DFT results

With HSE06 hybrid DFT, we obtain for Ba2CaMgGe2 (barium calcium magnesium germanide) (space group Pmc21, orthorhombic) a conventional cell volume of 372.3 Å³ and a number of atoms in the cell of 12.
With DFT (PBE), we obtain for Na3AlN2 (sodium aluminum nitride) (space group Ibam, orthorhombic) a conventional cell volume (Z = 4) of 347.3 Å³.
Calculations on Cu6ZnGe2 (space group P-62m) with r2SCAN meta-GGA yield a conventional cell volume of 114.8 Å³, a number of formula units Z of 1 and a volume per atom of 12.76 Å³.
With r2SCAN meta-GGA, we obtain for Y4RhSe3 (yttrium rhodium selenide) (space group Cmmm, orthorhombic) a conventional cell volume of 388.8 Å³, a number of atoms in the cell of 16 and a volume per atom of 24.30 Å³.